orthorhombic C7H3NO6U (P212121)
functional: r2SCAN+rVV10 shifted to the HSE06 gap
n(0): 1.75
high-frequency dielectric constant: 3.06
index of refraction at 589 nm: 1.78
Δn (long-wavelength limit): 0.164
birefringence Δn at 589 nm: 0.187
Abbe's number: 30

β-UO2(SO4)
functional: r2SCAN shifted to the HSE06 gap with spin–orbit coupling
n(0): 1.75
high-frequency dielectric constant: 3.08
index of refraction at 589 nm: 1.79
Δn (long-wavelength limit): 0.073
birefringence Δn at 589 nm: 0.058
Abbe's number: 25

rhombohedral CsLi2LaI6 (R-3)
functional: r2SCAN shifted to the HSE06 gap with spin–orbit coupling
n(0): 1.81
high-frequency dielectric constant: 3.26
index of refraction at 589 nm: 1.85
Δn (long-wavelength limit): 0.024
birefringence Δn at 589 nm: 0.030
Abbe's number: 23

Sr5Ag2O8 (I4/mmm)
functional: r2SCAN shifted to the HSE06 gap
n(0): 2.15
high-frequency dielectric constant: 4.63
index of refraction at 589 nm: 2.28
Δn (long-wavelength limit): 0.404
birefringence Δn at 589 nm: 0.535
direct absorption onset at α = 1 μm⁻¹: 3.01 eV

triclinic C8H11Cl2N3O4 (P-1)
functional: r2SCAN+rVV10 shifted to the HSE06 gap
n(0): 1.68
high-frequency dielectric constant: 2.81
index of refraction at 589 nm: 1.70
Δn (long-wavelength limit): 0.226
birefringence Δn at 589 nm: 0.246
Abbe's number: 34

Cs2NpSnTe4 (P2/m)
functional: r2SCAN+rVV10 shifted to the HSE06 gap
n(0): 3.22
high-frequency dielectric constant: 10.4
index of refraction at 589 nm: 3.29
Δn (long-wavelength limit): 1.019
birefringence Δn at 589 nm: 0.637
direct absorption onset at α = 1 μm⁻¹: 0.54 eV

orthorhombic Pb2HfS4 (Pbam)
functional: r2SCAN shifted to the HSE06 gap with spin–orbit coupling
n(0): 3.15
high-frequency dielectric constant: 9.93
index of refraction at 589 nm: 3.78
Δn (long-wavelength limit): 0.312
birefringence Δn at 589 nm: 0.570
direct absorption onset at α = 1 μm⁻¹: 1.73 eV

monoclinic C12H8CoN4 (C2/c)
functional: r2SCAN+rVV10 shifted to the HSE06 gap
n(0): 1.83
high-frequency dielectric constant: 3.37
index of refraction at 589 nm: 1.89
Δn (long-wavelength limit): 0.357
birefringence Δn at 589 nm: 0.412
Abbe's number: 21

tetragonal LiCeOTe (P4/nmm)
functional: r2SCAN shifted to the HSE06 gap
n(0): 2.20
high-frequency dielectric constant: 4.83
index of refraction at 589 nm: 2.27
Δn (long-wavelength limit): 0.067
birefringence Δn at 589 nm: 0.077
Abbe's number: 23

trigonal La3ScAl2O9 (P-3m1)
functional: r2SCAN shifted to the HSE06 gap
n(0): 2.09
high-frequency dielectric constant: 4.36
index of refraction at 589 nm: 2.13
Δn (long-wavelength limit): 0.004
birefringence Δn at 589 nm: 0.004
Abbe's number: 36

trigonal LuCuSeS (P3m1)
functional: r2SCAN shifted to the HSE06 gap
n(0): 2.73
high-frequency dielectric constant: 7.43
index of refraction at 589 nm: 2.99
Δn (long-wavelength limit): 0.048
birefringence Δn at 589 nm: 0.074
direct absorption onset at α = 1 μm⁻¹: 2.79 eV

VP4O12 (C2/m)
functional: r2SCAN+U shifted to the HSE06 gap
n(0): 1.62
high-frequency dielectric constant: 2.61
index of refraction at 589 nm: 1.66
Δn (long-wavelength limit): 0.186
birefringence Δn at 589 nm: 0.247
Abbe's number: 15

antifluorite Na2S (Fm-3m)
functional: r2SCAN shifted to the HSE06 gap
n(0): 1.82
high-frequency dielectric constant: 3.30
index of refraction at 589 nm: 1.89
Abbe's number: 16
direct absorption onset at α = 1 μm⁻¹: 3.54 eV
theoretical onset energy in excess of the band gap Eg: 0.01 eV

tetragonal PbBiNpO6 (P42nm)
functional: r2SCAN shifted to the HSE06 gap
n(0): 2.25
high-frequency dielectric constant: 5.06
index of refraction at 589 nm: 2.38
Δn (long-wavelength limit): 0.096
birefringence Δn at 589 nm: 0.088
direct absorption onset at α = 1 μm⁻¹: 3.04 eV

HgRuBr6 (C2/m)
functional: r2SCAN+rVV10 shifted to the HSE06 gap
n(0): 2.60
high-frequency dielectric constant: 6.75
index of refraction at 589 nm: 2.49
Δn (long-wavelength limit): 0.331
birefringence Δn at 589 nm: 0.332
direct absorption onset at α = 1 μm⁻¹: 1.62 eV

Li6NiH8 (Fm-3m)
functional: r2SCAN shifted to the HSE06 gap
n(0): 2.09
high-frequency dielectric constant: 4.37
index of refraction at 589 nm: 2.34
direct absorption onset at α = 1 μm⁻¹: 2.34 eV
theoretical onset energy in excess of the band gap Eg: 0.64 eV
direct absorption onset at α = 10 μm⁻¹: 2.79 eV